We ran r²SCAN+DMFT at 600 K with a fixed double counting on Mn3FeSi4 (No. 146) (double counting: fixed, bands: r2scan, kelvin: 600) and found that its minimum of the magnetic-ion character at the VBM and at the CBM (DMFT, 0 if gapless or if the gap is set by a wide band) is 0.00 %.

We ran r²SCAN+DMFT at 600 K on MnFeN2 (No. 122) (double counting: following, bands: r2scan, kelvin: 600) and found that its minimum of the magnetic-ion character at the VBM and at the CBM (DMFT, 0 if gapless or if the gap is set by a wide band) is 0.00 %.

We ran r²SCAN+DMFT at 600 K with a fixed double counting on NbCo2 (No. 12) (double counting: fixed, bands: r2scan, kelvin: 600) and found that its minimum of the magnetic-ion character at the VBM and at the CBM (DMFT, 0 if gapless or if the gap is set by a wide band) is 0.00 %.

We ran r²SCAN+DMFT at 600 K with a fixed double counting on FeB (No. 63) (double counting: fixed, bands: r2scan, kelvin: 600) and found that its minimum of the magnetic-ion character at the VBM and at the CBM (DMFT, 0 if gapless or if the gap is set by a wide band) is 0.00 %.

When Co2Ni4N (No. 65) (double counting: fixed, bands: r2scan, kelvin: 600) is calculated with r²SCAN+DMFT at 600 K with no U on the anions and a fixed double counting, the minimum of the magnetic-ion character at the VBM and at the CBM (DMFT, 0 if gapless or if the gap is set by a wide band) is 0.00 %.

We ran PBEsol+DMFT at 600 K with a fixed double counting on phi-Mn3Al10 and found that its minimum of the magnetic-ion character at the VBM and at the CBM (DMFT, 0 if gapless or if the gap is set by a wide band) is 0.00 %.

When AlRu2O6 (No. 150) is calculated with r²SCAN+DMFT at 600 K, the minimum of the magnetic-ion character at the VBM and at the CBM (DMFT, 0 if gapless or if the gap is set by a wide band) is 0.00 %.

When TaTc2O9 (No. 164) is calculated with PBEsol+DMFT at 600 K, the minimum of the magnetic-ion character at the VBM and at the CBM (DMFT, 0 if gapless or if the gap is set by a wide band) is 0.00 %.

We ran r²SCAN+DMFT at 600 K on K2NiF4-type Sr2RuO4 and found that its minimum of the magnetic-ion character at the VBM and at the CBM (DMFT, 0 if gapless or if the gap is set by a wide band) is 0.00 %.

We ran r²SCAN+DMFT at 600 K with a fixed double counting on Y3NiAlS7 (P63) (double counting: fixed, bands: r2scan, kelvin: 600) and found that its minimum of the magnetic-ion character at the VBM and at the CBM (DMFT, 0 if gapless or if the gap is set by a wide band) is 0.00 %.

When Ni2MnGa (No. 139) is calculated with PBEsol+DMFT at 600 K with a fixed double counting, the minimum of the magnetic-ion character at the VBM and at the CBM (DMFT, 0 if gapless or if the gap is set by a wide band) is 0.00 %.

When Ta5Mo6Fe (Immm) is calculated with PBEsol+DMFT at 600 K with a fixed double counting, the minimum of the magnetic-ion character at the VBM and at the CBM (DMFT, 0 if gapless or if the gap is set by a wide band) is 0.00 %.